Calculated properties

- CeCm$_{4}$N$_{5}$ (R-3m, rhombohedral): HSE computed electronic band gap 0.00 eV
- intermetallic Sc$_{2}$ZrIr (Cmcm, orthorhombic): r²SCAN σ$_{abs}$/V for a small spherical nanoparticle in water at λ = 400–700 nm 17 μm²/μm³, σ$_{abs}$/V for a small spherical nanoparticle in water at λ = 700–1350 nm 5.3 μm²/μm³
- C$_{14}$H$_{15}$N$_{3}$ (P-1, triclinic): r2SCAN+rVV10 shifted to the HSE06 gap static index of refraction (electronic only) 1.88, high-frequency dielectric constant 3.52, optical constant n at 589 nm 1.96, Δn (long-wavelength limit) 0.557, birefringence Δn at 589 nm 0.580, direct absorption edge (α = 1 μm⁻¹) 1.98 eV
- GaRhSe$_{3}$ (gallium rhodium selenide) (Pnma, orthorhombic), at T = 300 K: r2SCAN+rVV10 v$_{median}$ of heat carriers along the axis of smallest κ 1.3 km s⁻¹, median phonon lifetime (heat-carrying modes, minimum-κ direction) 91 ps
- intermetallic Y$_{2}$ScIn$_{2}$ (P4/mbm, tetragonal): r²SCAN principal component of the electric field gradient at the indium site -6.62 ×10²¹ V/m², η of the EFG at In 0.54, magnitude of the In quadrupole coupling constant 123 MHz, highest zero-field quadrupole resonance frequency of the In nuclei 20.1 MHz
- intermetallic HfAuCoZn (F-43m, cubic): GGA-PBEsol (remark: not the ground state) wavenumber of the lowest-lying optical phonon at the Brillouin zone centre (negative if imaginary) 111.7 cm^-1
- intermetallic Ni$_{4}$PtGa (Imma, orthorhombic): r²SCAN nickel 3d occupation number per atom 8.8, DOS-weighted average of E − E$_{F}$ over occupied Ni 3d states -2.00 eV, platinum 5d occupation number per atom 9.0, DOS-weighted average of E − E$_{F}$ over occupied Pt 5d states -3.97 eV, gallium 4s occupation number per atom 1.2, DOS-weighted average of E − E$_{F}$ over occupied Ga 4s states -7.51 eV
- Ag2ZrTeO6 (Fm-3m): r²SCAN highest zero-field quadrupole resonance frequency of the O nuclei 1.91 MHz
- ordered AlAs$_{0.25}$Sb$_{0.75}$ (P3m1, trigonal), (11-20) surface, film 6.4 angstroms in thickness: DFT-LDA conduction band minimum below the vacuum level 4.51 eV
- NaTmS2 (R-3m), electrons: r2SCAN + SOC Seebeck coefficient at 600 K and a carrier concentration of 1e+18 cm⁻³ -626 uV/K, Seebeck coefficient at 600 K and a carrier concentration of 1e+19 cm⁻³ -429 uV/K, Seebeck coefficient at 600 K and a carrier concentration of 1e+20 cm⁻³ -236 uV/K, Seebeck coefficient at 600 K and a carrier concentration of 1e+21 cm⁻³ -84 uV/K
- La$_{3}$PtTe$_{2}$ (lanthanum platinum telluride) (I4/mmm, tetragonal): r2SCAN+rVV10 tellurium 5s occupation number per atom 1.6, DOS-weighted average of E − E$_{F}$ over occupied Te 5s states -11.99 eV, tellurium 5p occupation number per atom 4.4, DOS-weighted average of E − E$_{F}$ over occupied Te 5p states -3.68 eV
- intermetallic V$_{3}$MoRu$_{2}$ (P4/mmm, tetragonal): GGA-PBEsol wavenumber of the lowest-lying optical phonon at the Brillouin zone centre (negative if imaginary) 108.7 cm^-1, ab-plane electron-phonon resistivity at 300 K 45.77 μΩ cm, phonon-limited electrical resistivity ρ$_{c}$ at 300 K 55.97 μΩ cm, electron-phonon coupling strength λ 0.860, electronic mean free path ℓ at 300 K 3.677 nm